Calculated properties

CuNiMg in #63; r2SCAN meta-GGA; shear modulus 45 GPa; Young's modulus 118 GPa
AlZn2CuTe4 in #121, Al-site Mg (Mg_Al); r²SCAN+rVV10 with HSE06 band edges; transition level above valence band (0/-1) 0.05 eV; transition level below conduction band (0/-1) 2.20 eV
SrLa2Te4 in I-42d; r²SCAN and r²SCAN+rVV10 (remark: signs depend on the cell's orientation); ions' part of the Pockels coefficient (r41) -0.50 pm/V; ions' part of the Pockels coefficient (r63) 0.10 pm/V
AuNb2Ta6 in #12; r2SCAN meta-GGA; field gradient Vzz (Nb) 7.27 ×10²¹ V/m²; field gradient's asymmetry (Nb) 0.40; quadrupole coupling size (Nb) 56.2 MHz; highest NQR line (Nb) 9.25 MHz